We ran PBEsol on half-Heusler IrTiAs (at a pressure of 8 GPa) (remark: without LO-TO splitting) and found that its highest phonon wavenumber at q = 0 (without LO–TO splitting) is 276 cm⁻¹.

When PtLa2Si (Amm2) is calculated with r²SCAN, the calculated bandgap energy is 0.0 eV.

We ran r2SCAN+U+rVV10 on Fe2(NH3)10OCl4·8NH3 (P-1) and found that its largest spin magnetic moment in an atom-centered sphere is 3.74 μB.

When Fe migration by the vacancy mechanism in AlAs (F-43m) (zinc-blende, on Al's site, paired with a vacancy of Al, charge -3, unpaired electrons: 5) is calculated with HSE06, the three-dimensional migration energy is 1.73 eV and the highest saddle-point energy for solute jumps is 0.77 eV.

When the ZrCaGeO5(110) surface (P-1) (outermost layer 2 O, subsurface O, from the bulk band edges) is calculated with HSE06, the surface ionisation energy is 8.1 eV.

We ran r²SCAN on HfCr3Cu2S8 (Pmna) and found that its density of states at the Fermi energy including spin-orbit interaction is 0.32 per eV per atom and its cohesive energy per atom with spin-orbit coupling (SOC) is 4.48 eV/atom.

When the Cu3Y3Sb4(100) surface (I-43d) (outermost layer a half layer of Y2Cu2, subsurface 2 Sb, from the bulk band edges) is calculated with r²SCAN, the surface ionisation energy is 4.0 eV.

When YLi2NaP2 (P-3m1) is calculated with PBEsol, the wavenumber of the lowest-lying optical phonon at the Brillouin zone centre (negative if imaginary) is 139.2 cm⁻¹.

We ran r²SCAN on the (10-10) surface of NiAl5 (P-3m1) (7.3 Å film) and found that its workfunction is 4.3 eV.

When Zn11Y3 (Immm) is calculated with r²SCAN, the Y 4d projected DOS at the Fermi level (states/eV per Y atom) is 1.06 and the Zn 3d projected DOS at the Fermi level (states/eV per Zn atom) is 0.010.

We ran r2SCAN shifted to the HSE06 gap + SOC on Pb2Cs2Cl5F (Amm2) and found that its long-wavelength limit of the optical refractive index n∞ is 1.95, its optical dielectric constant is 3.79, its RI at 589 nm is 2.11, its optical birefringence (λ → ∞) is 0.174, its optical birefringence at 589 nm is 0.287 and its direct absorption onset at α = 1 μm⁻¹ is 2.24 eV.

When Ga8Zn6Ag (R-3) is calculated with r²SCAN, the 4p orbital population per Ga atom (occupied states) is 2.4 and the occupied Ga 4p band center relative to the Fermi level is -3.77 eV.

When Pd4Ti2ZrP4 (Pm) is calculated with r²SCAN, the elastic tensor component C44 is 75.0 GPa, the elastic tensor component C55 is 64.9 GPa, the elastic tensor component C66 is 83.7 GPa, the elastic tensor component C15 is 4.3 GPa, the elastic tensor component C25 is -6.1 GPa and the elastic tensor component C35 is 7.7 GPa.

When SnWS2Se2 (P3m1) is calculated with r2SCAN+rVV10, the cell length a is 3.529 Å, the lattice parameter c is 12.29 Å, the density is 6.573 g/cm^3 and the nearest-neighbor distance averaged over all atoms is 2.554 Å.

We ran r2SCAN + SOC on p-type carriers in BiSbTe (Pnma) (remark: The undoped crystal's own electrons and holes change the coefficient by 10 μV/K or more up to 10²⁰ per cm³ at 300 K, up to 10²⁰ at 600 K and up to 10²¹ at 900 K, and the second set's often at heavier doping and lower temperature too. Those values, of which some even have their sign reversed, hang on the overlap, and on giving electrons and holes the same relaxation time. r2SCAN can close a real gap. HSE06 gives these bands no gap) and found that its Seebeck coefficient S at T = 600 K and doping concentration 1e+18 cm⁻³ is -21 uV/K, its Seebeck coefficient S at T = 600 K and doping concentration 1e+19 cm⁻³ is -17 uV/K, its Seebeck coefficient S at T = 600 K and doping concentration 1e+20 cm⁻³ is 16 uV/K and its Seebeck coefficient S at T = 600 K and doping concentration 1e+21 cm⁻³ is 45 uV/K.

When MoSnHfO6 (P4_2nm) is calculated with r2SCAN and HSE06 (remark: has imaginary modes), the optical dielectric constant is 4.77, the refractive index n is 2.18, the birefringence magnitude is 0.115, the reflectance R (hν < Eg) is 0.138, the clamped-ion polarisability is 14.5 Å³ per formula unit and the highest infrared-active longitudinal optical mode frequency is 765 cm⁻¹.

When Tb2MgPd2 (P4/mbm) is calculated with r²SCAN, the absolute value of eQV_zz/h at the palladium nucleus is 124 MHz and the highest-frequency Pd NQR line is 35.4 MHz.

We ran r2SCAN+rVV10 on HoSm2Cs3Te6 (C2/m) (remark: 4f levels left out) and found that its energy above the convex hull is 2 meV atom⁻¹, its density is 5.71 g/cm^3 and its formation enthalpy with spin-orbit coupling is -1.657 eV/atom.

When SnZrAu2 (I4/mmm) is calculated with r²SCAN, the imaginary part of the interband dielectric function at 3 eV is 14 and the imaginary part of the interband dielectric function at 5 eV is 9.2.

We ran r2SCAN+rVV10 on YSmBr3 (C2/m) and found that its volume is 30 Å³ per atom.

We ran r2SCAN with HSE06 band edges on a Se vacancy defect in OsSbSe (P2_1/c) (Δμ at the growth limit of lowest defect ΔHf) (remark: further charges may be stable) and found that its defect formation energy E^f for a mid-gap Fermi level is 3.67 eV.

We ran HISS on WCrZr10 (P-1) ((001) in-plane biaxial strain of -0.8%) and found that its DOS near EF (about ±0.4 eV) is 0.913 states/eV per atom.

We ran r2SCAN+rVV10 on Bi3AuRh (P2_1/c) and found that its maximum ρλ over the transport axes is 32.1 ×10⁻¹⁶ Ω m².

We ran r2SCAN+rVV10 on C19H12ClN3O (P-1) and found that its average Bader charge of C is 0.22 e, its average Bader charge of H is 0.09 e, its average Bader charge of O is -1.19 e, its average Bader charge of N is -1.29 e and its average Bader charge of Cl is -0.27 e.

Experimentally, SiO2 (amorphous) has an electron mass of 0.5 m_e (film, tunnelling effective mass, thermally grown thin oxide, Fowler-Nordheim tunnelling). We ran PBEsol on moganite (silicon(IV) oxide) (+3% shear, axes [010] and [001]) and found that its me* is 0.50 m_0.

We ran r²SCAN on Sn2In4Sr3 (C2/m) and found that its calculated bandgap energy is 0.0 eV.

When LaPb6O7Cl (C2/m) is calculated with r2SCAN+rVV10, the elastic tensor component C11 is 43.3 GPa, the elastic tensor component C12 is 27.1 GPa, the elastic tensor component C13 is 18.1 GPa, the elastic tensor component C22 is 93.4 GPa, the elastic tensor component C23 is 19.1 GPa and the elastic tensor component C33 is 33.3 GPa.

In experiments on CaCl2 (Pnnm), the formation enthalpy is -795.8 kJ/mol. When rutile-type calcium dichloride is calculated with r2SCAN+D3(BJ) (remark: doubtful: it includes the strain energy of another functional's geometry), the E_f is -2.8 eV/atom.

We ran r2SCAN+rVV10 on PdK2Br2Cl2 (Cmmm) and found that its volume is 30 Å³ per atom.

As measured, BiAsO4 (phase not stated) has a density of 7.14 g/cm³. When bismuth orthoarsenate (I4_1/amd) is calculated with HSE06, the calculated min. direct gap is 4.99 eV, the calculated fundamental gap including spin–orbit effects is 4.07 eV, the density is 6.77 g/cm^3 and the energy relative to competing phases is 16 meV atom⁻¹.

We ran PBEsol on a neutral Sn vacancy defect in L12 lanthanum tristannide (Pm-3m) (32-atom supercell, Sn-rich conditions) and found that its formation energy is 0.9 eV.

When CB electrons in HfZnF6 (Fm-3m) is calculated with HSE06 + SOC, the Seebeck coefficient S at T = 600 K and doping concentration 1e+18 cm⁻³ is -513 uV/K, the Seebeck coefficient S at T = 600 K and doping concentration 1e+19 cm⁻³ is -316 uV/K and the Seebeck coefficient S at T = 600 K and doping concentration 1e+20 cm⁻³ is -136 uV/K.